Simulation summary

1. K₃PaSe₈ (I4̄2m): r²SCAN+rVV10 electron effective mass in the ab plane 11 mₑ, c-axis electron effective mass 7.4 mₑ
2. Sc7In3N2 (Cmmm): r²SCAN formation energy per atom -1.12 eV atom⁻¹
3. Fm-3m Au(111) on Pna21 ZnSiN2(010), fit 2: r²SCAN+rVV10 (remark: this method failed a lab check: work of separation) work per unit area to separate the interface into two free surfaces 1.43 J m-2
4. CdAlAsSe (R3m): r²SCAN+SOC spin-orbit splitting energy Δ0 of the valence band 0.32 eV, hole-band spin splitting 0.00 meV, spin-splitting energy ΔE (CB) 0.00 meV, spin-splitting coefficient αCB 0.06 eV Å
5. FeVSbO₆ (P4₂nm): r²SCAN+U B/G ratio 1.98, longitudinal elastic wave velocity (vl) 8.20 km s⁻¹, shear-wave speed cs 4.50 km s⁻¹, mean sound speed 5.02 km s⁻¹, θD 680 K, minimum lattice thermal conductivity κ_min 2.0 W/m·K
6. GdNpCl₆ (C2): r²SCAN+rVV10 size of the spin moment per gadolinium atom with spin-orbit interaction included 6.91 μ_B, size of the spin moment per neptunium atom with spin-orbit interaction included 3.54 μ_B
7. Al₂TeSe₂ (I4₁md): r²SCAN+rVV10 Al RMS displacement per axis at 298 K 0.113 angstrom, Te RMS displacement per axis at 298 K 0.140 angstrom, Se RMS displacement per axis at 298 K 0.110 angstrom
8. WMoSe2S2 (P-3m1): r²SCAN+rVV10 average W vibrational frequency ωav 169 cm⁻¹, average Mo vibrational frequency ωav 243 cm⁻¹, average Se vibrational frequency ωav 196 cm⁻¹, average S vibrational frequency ωav 329 cm⁻¹
9. La2Mg4RhAu (Amm2): r²SCAN Fermi-level density of states g(EF) in the presence of SOC 0.52 per eV per atom
10. RbNaO (P4/nmm): HSE06 ε∞ 2.98, optical refractive index 1.73, birefringence Δn 0.026, sub-bandgap reflectance 0.071, electronic polarizability 5.07 Å³ per formula unit
11. LaTaON₂ (lanthanum tantalum oxynitride) (Fmmm), (001)-oriented surface, top layer TaON, then LaN, from the bulk band edges: r²SCAN VBM depth below vacuum 5.28 eV
12. Cr6NiRh5 (Immm): r²SCAN orbital-resolved DOS at EF for Cr 3d (eV⁻¹ per Cr atom) 0.95, orbital-resolved DOS at EF for Ni 3d (eV⁻¹ per Ni atom) 0.68, orbital-resolved DOS at EF for Rh 4d (eV⁻¹ per Rh atom) 0.72
13. YHfFe10 (Pmmm): r²SCAN size of the spin moment per yttrium atom with spin-orbit interaction included 0.34 μ_B, size of the spin moment per hafnium atom with spin-orbit interaction included 0.52 μ_B, total ms (with SOC) 23.79 μB per formula unit
14. rhombohedral yttrium oxide fluoride, migration of the Zr interstitial, q=+4: HSE06 (remark: In r2SCAN the search met a form with two or more host atoms on other elements' sites, 3.4 eV under the path's top; The lowest form's or the saddle's largest moves, in the smaller cell and then in HSE06, add up to over 0.8 Å, so HSE06's value is less sure) Em in the (0 0 1) plane 3.61 eV
15. CeCuSn (P6₃mc): r²SCAN C11 146 GPa, C12 47.9 GPa, C13 49.1 GPa, C33 69.1 GPa, C44 57.9 GPa
16. PbGaCl₃ (C2/m): r²SCAN+SOC hole-band spin splitting 0.00 meV, k-linear spin-splitting coefficient of the valence band 0.00 eV Å, spin-splitting energy ΔE (CB) 0.00 meV, spin-splitting coefficient αCB 0.00 eV Å